DFT results

Sr2ZnAsP (space group Cmc2_1) was studied in r²SCAN and r²SCAN+rVV10 (remark: signs depend on the cell's orientation), where its Pockels tensor component r42 equals -0.83 pm/V, its Pockels tensor component r13 equals 0.60 pm/V, its Pockels tensor component r23 equals 0.36 pm/V, its Pockels tensor component r51 equals 0.21 pm/V and its Pockels tensor component r33 equals -0.20 pm/V.
Within r²SCAN and r²SCAN+rVV10, Cu3TaTe3Se (space group R3m) (remark: signs depend on the cell's orientation) is found to have a Pockels tensor component r22 of -1.37 pm/V, a Pockels tensor component r33 of 0.54 pm/V, a Pockels tensor component r51 of -0.36 pm/V and a Pockels tensor component r13 of -0.11 pm/V.
BiGeF7 (space group P2_1) was studied in DFT (r2SCAN) (remark: signs depend on the cell's orientation), where its Pockels tensor component r12 equals -1.91 pm/V, its Pockels tensor component r22 equals -1.68 pm/V, its Pockels tensor component r61 equals -1.45 pm/V, its Pockels tensor component r43 equals -1.03 pm/V, its Pockels tensor component r32 equals -0.41 pm/V and its Pockels tensor component r63 equals -0.26 pm/V.
Within r²SCAN and r²SCAN+rVV10, beryllium phosphinate (space group P4_12_12) (remark: signs depend on the cell's orientation) is found to have a Pockels tensor component r41 of 0.04 pm/V.
Within r²SCAN and r²SCAN+rVV10, SrSn3S4 (space group Pm) (remark: signs depend on the cell's orientation) is found to have a Pockels tensor component r33 of 11.4 pm/V, a Pockels tensor component r62 of -4.58 pm/V, a Pockels tensor component r23 of -4.36 pm/V, a Pockels tensor component r11 of -2.95 pm/V, a Pockels tensor component r31 of -2.72 pm/V and a Pockels tensor component r53 of -2.55 pm/V.
ZnInPS (space group R3m) was studied in DFT (r2SCAN) (remark: signs depend on the cell's orientation), where its Pockels tensor component r33 equals -3.15 pm/V, its Pockels tensor component r22 equals 1.58 pm/V, its Pockels tensor component r51 equals 1.01 pm/V and its Pockels tensor component r13 equals 0.73 pm/V.